Simulation summary

compound  space group  system  theory  remark  result
orthorhombic vanadium pentoxide  Pmmn, #59  Cl_O defect, 4e site (0.25, 0.1, 0.49)  r2SCAN+rVV10 with HSE06 band edges  further charges may be stable  transition level above valence band (+1/0) 2.72 eV; transition level below conduction band (+1/0) 0.54 eV
triclinic InGa3O6  P-1, #2  Sn_In defect  r2SCAN with HSE06 band edges  further charges may be stable  transition level above valence band (+1/0) 3.73 eV; transition level below conduction band (+1/0) 0.03 eV
alpha-alumina  -  Mg_Al–V_Al  DFT (r2SCAN)  Mg_Al–v_Al can rearrange into a lower defect  transition level above valence band (-1/-2) 1.08 eV; transition level above valence band (-2/-3) 1.25 eV
LiCuCO3  P21/c  F on O's site, site 4e at 0.15 0.24 0.45  r2SCAN with HSE06 band edges  -  transition level above valence band (0/-1) 1.39 eV; transition level below conduction band (0/-1) 2.17 eV
tetragonal Ag2InGaTe4  I-4, #82  V_Ag defect, 2a (0, 0, 0)  DD-RSH-CAM  -  transition level above valence band (0/-1) 0.04 eV; transition level below conduction band (0/-1) 1.37 eV
Dy3CuGeSe7  P63  Zr on Dy's site  r2SCAN with HSE06 band edges  further charges may be stable; 4f levels left out  transition level above valence band (+1/0) 1.62 eV; transition level below conduction band (+1/0) 0.42 eV
triclinic La3Mo4O16F  P-1, #2  S_F defect  r2SCAN with HSE06 band edges  further charges may be stable  transition level above valence band (+3/+1) 2.63 eV; transition level below conduction band (+3/+1) 2.46 eV; transition level above valence band (+1/-1) 3.10 eV; transition level below conduction band (+1/-1) 1.99 eV
tetragonal CuGa2AsSe2  I-4m2, #119  C_As defect  hybrid DFT (HSE06)  -  transition level above valence band (0/-1) 0.05 eV; transition level below conduction band (0/-1) 0.83 eV
stannite CZTS  -  Zn_Cu defect  hybrid DFT (HSE06)  -  transition level above valence band (+1/0) 1.14 eV; transition level below conduction band (+1/0) 0.02 eV
BaAlF5  P21/c  Si on Al's site, site 4e at 0.42 0.61 0.65  r2SCAN with HSE06 band edges  -  transition level above valence band (+1/-1) 7.67 eV; transition level below conduction band (+1/-1) 2.00 eV
antiferrodistortive strontium titanate  -  Mg_Ti–V_Sr  hybrid DFT (HSE06)  sensitive to the host's soft mode; the perfect host can distort, which the reference lacks; the host may rearrange around Mg_Ti–v_Sr(0); Mg_Ti–v_Sr(-4) may not be converged  transition level above valence band (0/-4) 0.85 eV
Si2(CN2)N2  Aea2  O on N's site, site 8b at 0.03 0.09 0.06  r2SCAN with HSE06 band edges  -  transition level above valence band (+1/0) 2.68 eV; transition level below conduction band (+1/0) 3.09 eV; transition level above valence band (0/-1) 3.83 eV; transition level below conduction band (0/-1) 1.94 eV